GaYGe (I41md, No. 109)
functional: r²SCAN
mean Bader basin volume V_Bader of Y: 16.9 Å³
mean Bader basin volume V_Bader of Ga: 20.5 Å³
mean Bader basin volume V_Bader of Ge: 24.4 Å³

BaAl2As2 (P21/c), neutral Al vacancy, site 4e at 0.44 0.01 0.77, Al-rich
functional: r²SCAN+rVV10
formation energy: 2.2 eV

OsYb2LiO6 (P21/c, No. 14)
functional: r²SCAN
VB1–VB2 splitting in the spin channel of the VBM: 0.05 eV

NiAu3 (P4/mmm), Li substituting for Au (next to 12 Au), 1 in 24
functional: HSE
DOS within ~0.4 eV of E_F: 0.418 states/eV per atom

Ba4Pt2In3 (C2/m)
functional: r²SCAN
ρλ product along the least favorable axis: 56.1 ×10⁻¹⁶ Ω m²

BeHgTe2 (Pmc21, No. 26)
functional: r²SCAN and r²SCAN+rVV10
highest polar longitudinal optical phonon frequency: 479 cm-1

C8H20N2NiO6 (P21/c, No. 14)
functional: r²SCAN+rVV10
main component V_zz of the EFG tensor at N: -6.54 ×10²¹ V/m²
asymmetry parameter of the electric field gradient at N: 0.46
size of the N NMR quadrupolar coupling C_Q: 3.23 MHz
max. NQR freq. (N): 2.80 MHz
main component V_zz of the EFG tensor at Ni: -7.36 ×10²¹ V/m²
asymmetry parameter of the electric field gradient at Ni: 0.43

BiHg2La (P4/mmm, No. 123)
functional: r²SCAN+rVV10
calculated density: 11.22 g/cm^3
cohesive energy (E_coh): 2.67 eV atom⁻¹
electronic DOS g(E_F): 0.36 per eV per atom

AlKS2 (C2/c, No. 15)
functional: r²SCAN+rVV10
electron effective mass: 0.35 m_e

ZnCo (Pmma, No. 51)
functional: r²SCAN
E_f: 0.0 eV atom⁻¹

Ni2ScAs2 (P4/nmm, No. 129)
functional: r²SCAN
ω_p: 2.93 eV
root-mean-square Fermi velocity: 2.99 ×10⁵ m/s
ρ_0 × λ: 19.1 ×10⁻¹⁶ Ω m²
minimum unscreened plasma frequency: 2.17 eV
Drude plasma energy (maximum over directions): 3.24 eV
resistivity–mean free path product along the best axis: 15.2 ×10⁻¹⁶ Ω m²

Zn4AuNb (P6/mmm, No. 191)
functional: r²SCAN
density of states at the Fermi level with spin-orbit coupling: 0.36 per eV per atom